Si2N2O [Cmc21], P on Si's site next to interstitial H by hybrid DFT (HSE06) (remark: some electrons of P_Si–H_i(-4) may be the host's own; P_Si–H_i(-4) may not be converged; the host may rearrange around P_Si–H_i(-4)) → transition level above valence band (-2/-4) 6.27 eV, transition level below conduction band (-2/-4) 0.34 eV
C8H18N2NiP2S2 [P21/c] by r²SCAN+rVV10 → quadrupole coupling size (S) 35.5 MHz, highest NQR line (S) 17.7 MHz
HfZrO4 [Pc], La on Zr's site next to N on O's site, an ordered alloy by DFT (r2SCAN) (remark: La_Zr–N_O(+4) has rearranged away from the named sites; La_Zr–N_O(+4) may not be converged) → transition level above valence band (+4/+2) 0.39 eV
Sc2BiSb (scandium bismuth antimonide) [#166] by DFT (r2SCAN) → calculated band gap 0.00 eV
Al4SiO8 [#12] by DFT (r2SCAN) → energy above hull 61 meV/atom, cohesive energy 6.40 eV/atom, density 3.55 g/cm³ [lab value: Al4SiO8 (2:1 mullite, Pbam): density = 3.125 g/cm³ (298 K, X-ray diffraction)]
intermetallic Nb2Pd [#129] by DFT (r2SCAN) → mean Bader charge (Nb) 0.40 e, mean Bader charge (Pd) -0.79 e
intermetallic Mg2Ni3Zn [#194] by DFT (r2SCAN) → resistivity times mean free path along worst axis 13.4 ×10⁻¹⁶ Ω m²
intermetallic MnCo5 [#123] by DFT (r2SCAN) → formation energy -0.07 eV per atom
Ca3C3Se [#187] by DFT (r2SCAN) → largest longitudinal e 0.68 C/m², largest longitudinal d 13.4 pC/N, largest shear d 26.9 pC/N, size of hydrostatic d 0.0 pC/N, largest longitudinal g 105 mV m/N, largest thickness coupling k2 3.6 %
schiavinatoite (NbBO4), (112) surface plane by DFT (r2SCAN) → surface energy 0.97 J/m²
KLiO (potassium lithium oxide) [#64] by hybrid DFT (HSE06) → calculated band gap 4.12 eV
YWN3 (yttrium tungsten nitride) [#161], at a pressure of 2.5 GPa by DFT (PBEsol) → lowest optical phonon at the zone centre (negative if imaginary) 116.3 cm⁻¹, mean electronic relative permittivity 13.47, long-wavelength refractive index (mean over directions) 3.670